Computed values

PrYPd2 (Pmmn, orthorhombic) | r²SCAN | unit cell volume (Z = 2) 188.8 Å³
HfNbPt6 (P6_3/mmc, hexagonal) | r²SCAN | volume of the unit cell 253.9 Å³ | number of atoms in the cell 16
Mn2Sb2O7 (Fd-3m) | PBE+U | unit-cell volume (Z = 8) 1089 Å³
WRu (Pm-3m, cubic) | r²SCAN | unit cell volume (Z = 1) 30.19 Å³
MgZn14Ga (Amm2, orthorhombic) | r²SCAN | unit cell volume (Z = 2) 476.8 Å³
Sr6SeSTe4 (C2/m, monoclinic) | PET-MAD-S 1.6 (machine-learned potential) | cell volume (24 atoms) 827.5 Å³
TlBiF4 (C2/m, monoclinic) | r²SCAN+rVV10 | cell volume V 384.2 Å³ | number of formula units Z 4
BaGeSb (P-6m2, hexagonal) | PBEsol+D3(BJ) | volume of the unit cell 90.25 Å³ | number of atoms in the cell 3 | volume per atom 30.08 Å³
LiRhAl2 (Fm-3m, cubic) | PBE | unit-cell volume 219.6 Å³ | number of atoms in the cell 16
strontium metavanadate (SrV2O6) (Pnma, orthorhombic) | r²SCAN | conventional cell volume 449.3 Å³ | number of atoms in the cell 36
InGa4PAs4 (R3m) | PBEsol | unit-cell volume (hexagonal axes) 695.7 Å³ | number of atoms in the cell 30 | volume per atom 23.19 Å³
ScInTiO5 (Pnma, orthorhombic) | HSE06 | cell volume 369.6 Å³ | number of atoms in the cell 32 | volume per atom 11.55 Å³
Pt5Pd2Zn (I4/mmm, tetragonal) | PBEsol | unit cell volume (16 atoms) 234.0 Å³ | volume per atom 14.63 Å³
Rb2AgIrCl6 (Fm-3m, cubic) | r²SCAN+rVV10 | cell volume (Z = 4) 998.8 Å³
MnCr2WO8 (Cmmm, orthorhombic) | PBEsol | volume of the unit cell 239.1 Å³ | number of atoms in the cell 24 | volume per atom 9.961 Å³
Pt2CuGa (Fm-3m, cubic) | r²SCAN | cell volume (16 atoms) 222.9 Å³